Simulation summary

Crystal & Space group & Method & Remark & Result \\
\hline
Mo2P3 & P-6m2 & revTPSS & - & unit cell volume (Z = 1) 76.69 Å³; volume per atom 15.34 Å³ \\
LuNi2B2C & I4/mmm & DFT-r2SCAN & - & cell volume V (Z = 2) 124.8 Å³ \\
NaBiSTe & R3m & DFT (LDA) & - & cell volume (hexagonal axes) 321.9 Å³; number of atoms in the cell 12 \\
PtAl & P63/mmc & DFT-PBEsol & - & volume of the conventional unit cell (4 atoms) 65.99 Å³; volume per atom 16.50 Å³ \\
PdAu & Pmma & DFT-r2SCAN & - & unit cell volume 64.92 Å³; number of formula units Z 2; volume per atom 16.23 Å³ \\
C14H24Si2 & C2/m & HSE06+D3 & doubtful: two programs disagree under rVV10 & cell volume V 781.1 Å³; number of formula units Z 2 \\
Pd2PtAu & P4/mmm & DFT-r2SCAN & - & cell volume (4 atoms) 62.69 Å³ \\
zinc-blende InAs & F-43m & revPBE & - & volume of the unit cell (Z = 4) 242.2 Å³ \\
VWB4 & Pmmm & MACE-MPA-0 (machine-learned potential) & - & unit cell volume 49.63 Å³; number of formula units Z 1; volume per atom 8.272 Å³ \\
Hf5Mo & Cmmm & HISS & - & conventional cell volume (12 atoms) 257.9 Å³ \\
CaSn7(SCN)8F8 & Cm & r2SCAN+rVV10 & - & unit cell volume 1526 Å³; number of atoms in the cell 80; volume per atom 19.08 Å³ \\
Sb2AsSe2 & C2/m & r2SCAN+rVV10 & - & unit cell volume (Z = 4) 632.0 Å³; volume per atom 31.60 Å³ \\
HfTiN2 & P4/mmm & DFT-r2SCAN & - & unit cell volume 42.68 Å³; number of formula units Z 1; volume per atom 10.67 Å³ \\
LiLuO2 & I41/amd & DFT-PBE & - & unit cell volume 196.2 Å³; number of atoms in the cell 16 \\
S & C2/m & DFT (LDA) & - & unit cell volume (6 atoms) 99.55 Å³ \\
HfWN2 & P-6m2 & DFT-r2SCAN & - & unit cell volume (4 atoms) 43.12 Å³ \\
Pb3SnS4 & P4/mmm & DFT (LDA) & - & unit-cell volume (Z = 1) 195.2 Å³ \\
Li2CoAlO4 & C2/m & r2SCAN+U & - & cell volume (Z = 2) 127.7 Å³ \\
PtNiAl2 & Pmn21 & PET-OMat-S (machine-learned potential) & - & cell volume 112.0 Å³; number of formula units Z 2 \\
LiBS2 & I-42d & DFT-r2SCAN & - & volume of the unit cell (16 atoms) 236.2 Å³ \\
NaSnP & P63mc & DFT-PBE & - & volume of the unit cell (6 atoms) 158.2 Å³ \\
Ca3Zn6Ga5 & Imm2 & DFT-r2SCAN & - & volume of the conventional unit cell 516.6 Å³; number of formula units Z 2 \\
Co2Si & P-62m & DFT-r2SCAN & - & unit-cell volume 99.52 Å³; number of atoms in the cell 9 \\
Ti4Ir3Al & Im-3m & DFT-PBE & - & unit cell volume (Z = 2) 245.8 Å³ \\